Computed values

formula; space group; system; method; remark; result; expt.
monoclinic Cr2TiTe4; #12; -; r2SCAN+rVV10; -; "quadrupole coupling size (Ti) 14.8 MHz; highest NQR line (Ti) 3.00 MHz"; -
rhombohedral ordered Hf0.75Ti0.25Se2; #166; two-dimensional crystal, 1 layer thick; r2SCAN+D3(BJ); -; cleavage energy 0.32 J/m2; -
CeAgAl3; I4mm; -; r²SCAN; -; "states at the Fermi level per eV per atom of its element (Ce 5d) 0.42; states at the Fermi level per eV per atom of its element (Ce 4f) 0.38; states at the Fermi level per eV per atom of its element (Ag 4d) 0.035; states at the Fermi level per eV per atom of its element (Al 3p) 0.16"; -
Ba2Mn2Sb2O; P63/mmc; -; r2SCAN+rVV10; -; electron effective mass 0.50 m_e; -
monoclinic In6O3N2; #12; -; PBEsol; -; "density of states within about 0.4 eV of the Fermi level 0.256 states/eV per atom; shear modulus (Hill average) 23.55 GPa; Young's modulus (Hill average) 65.31 GPa; Poisson's ratio (Hill average) 0.387; longitudinal speed of sound in a polycrystal 4.078 km/s; transverse speed of sound in a polycrystal 1.752 km/s"; -
orthorhombic Cr3C2; #63; [010] axis strained uniaxially by +1.2%; HSE12; -; calculated band gap 0.00 eV; unstrained Cr3C2 (Pnma): band gap 0 eV (metallic, no gap)
crystalline Zr3Lu electrode on a-HfSiO4, with 4.5 O/nm² at the interface; -; -; r2SCAN with HSE06 band edges; "a learned potential made the glass; doubtful"; hole barrier 5.001 eV; -
hexagonal Sr3Ga2Al3; #194; -; r²SCAN; -; states at the Fermi level 0.38 per eV per atom; -
monoclinic Ba3La2Ge4; #14; -; r²SCAN; -; "electrons per atom (filled shells, Ge 4s) 1.5; band centre from the valence band top (filled shells, Ge 4s) -7.82 eV; electrons per atom (filled shells, Ge 4p) 3.5; band centre from the valence band top (filled shells, Ge 4p) -1.66 eV"; -
NiCuZn2; P4/mmm; -; r²SCAN; -; bulk modulus 149 GPa; -
monoclinic ZrTi2Pd4Sb4; #6; -; r²SCAN; -; "elastic constant (C11) 135 GPa; elastic constant (C12) 87.8 GPa; elastic constant (C13) 82.4 GPa; elastic constant (C22) 147 GPa; elastic constant (C23) 98.6 GPa; elastic constant (C33) 206 GPa"; -
tetragonal Sr4ZnGa; #123; -; r2SCAN+rVV10; -; "shear modulus 14.3 GPa; Young's modulus 35.0 GPa; Poisson ratio 0.22; density 3.66 g/cm³; hydrostatic bulk modulus 21.0 GPa; universal anisotropy index 0.14"; -
triclinic Rb2Bi2O5; #1; -; r²SCAN; -; "energy above hull 29 meV/atom; cohesive energy 3.58 eV/atom; density 5.93 g/cm³; formation energy with spin-orbit coupling -1.234 eV/atom"; -
trigonal Ag2InGaO4; #164; temp. 300 K; r²SCAN; -; "lattice thermal conductivity within one 100 nm grain (a) 7.8 W/(m K); lattice thermal conductivity within one 100 nm grain (b) 7.8 W/(m K); lattice thermal conductivity within one 100 nm grain (c) 9.0 W/(m K)"; -
MnNiSi; P21/m; -; r²SCAN; -; magnetic moment 1.05 μB/atom; MnNiSi (Pnma): saturation moment per atom 0.773 μB (300 K, at 20 kOe)
YSc11; P6/mmm; -; r²SCAN; -; "log moment slope with log volume 0.30; hydrostatic bulk modulus 51.9 GPa"; -
trigonal Na2SO3; #147; substitutional N on the O site, 1 out of 18; r2SCAN+rVV10; -; "calculated widest gap near the Fermi level 3.368 eV; calculated gap between filled and empty levels 1.528 eV"; -
Sc3S4; C2/m; -; r²SCAN; -; "plasma energy 3.2 eV; root mean square Fermi speed 0.51 ×10⁶ m/s; states of both spins at Fermi level 0.31 per eV per atom; electron phonon coupling lambda 0.27; transport electron phonon coupling 0.32; phonon energy below which half of the transport coupling lies 23 meV"; -
orthorhombic USeI; #59; -; HSE06; -; calculated band gap 1.63 eV; -
orthorhombic ordered GeSe0.75S0.25; #31; electron carriers; HSE06 + SOC; -; "Seebeck coefficient at 900 K (doping 1e+18 per cm³) -650 μV/K; Seebeck coefficient at 900 K (doping 1e+19 per cm³) -487 μV/K; Seebeck coefficient at 900 K (doping 1e+20 per cm³) -296 μV/K; Seebeck coefficient at 900 K (doping 1e+21 per cm³) -134 μV/K"; -
orthorhombic YWC2 (101); #62; -; r²SCAN; -; work function 2.70 eV; -
La3PtGa5O14; P321; -; r²SCAN; -; "strongest infrared line 655 cm-1; strongest infrared line's intensity 1864 km/mol; total infrared intensity 15237 km/mol; highest polar longitudinal frequency 759 cm-1"; -
K3NaOsO6; R-3c; -; r²SCAN; -; magnetic moment 0.00 μB/atom; -
Ba2SrPt4Sb3; P-4m2; -; r2SCAN+rVV10; -; resistivity times mean free path along worst axis 46.6 ×10⁻¹⁶ Ω m²; -